First-principles data

Task: estimate the r²SCAN result for Rb3SrCd2F9 (space group P-3m1).
Answer: m_e* 0.52 m₀

Task: estimate the r²SCAN result for Zn2Te3O7(TeO3) (space group Pnma).
Answer: m_e* 1.60 m₀

Task: estimate the r²SCAN result for Rb3AuGe4 (space group Pmmn).
Answer: m_e* 0.58 m₀